NbTc₃ (Fm3̄m); DFT-r2SCAN; magnetic moment 0.00 μB/formula unit
CrMnFe₄As₂ (P2₁/m); DFT-r2SCAN; magnetic moment 0.00 μB/formula unit
RuCoGeSi (P21); DFT-PBEsol (remark: another spin order may be lower); magnetic moment 0.88 μB/formula unit
Be₃B₂ (R3̄c); DFT-r2SCAN; magnetic moment 0.00 μB/formula unit
MnAlBO₅ (Pnma); r2SCAN+U; magnetic moment 3.00 μB/formula unit
Ga₅C (C2); DFT-r2SCAN; magnetic moment 0.00 μB/formula unit
RbNa2AuS2 (C2/m); DFT-HSE06; magnetic moment 0.00 μB/formula unit
Th₂NiBi₂F₂ (P4̄m2); DFT-r2SCAN; magnetic moment 0.00 μB/formula unit
Pb2Bi2S5 (P-3m1); r2SCAN+rVV10; magnetic moment 0.00 μB/formula unit
SbF3 (Pnma); HSE06+D3; magnetic moment 0.00 μB/formula unit
zinc-blende GeSi (F-43m); DFT-r2SCAN; magnetic moment 0.00 μB/formula unit
CaY₅ (P4/mmm); DFT-r2SCAN; magnetic moment 0.00 μB/formula unit
Sr₇In₃N₂ (Cmmm); r2SCAN+rVV10; magnetic moment 0.00 μB/formula unit
VCuI₂F (C2/m); HSE03; magnetic moment 0.00 μB/formula unit
Gd₃ZrO (P4̄m2); LDA (VWN); magnetic moment 0.00 μB/formula unit
Na₂Sb₂HTe₂O₁₂F (Imm2); DFT-r2SCAN; magnetic moment 0.00 μB/formula unit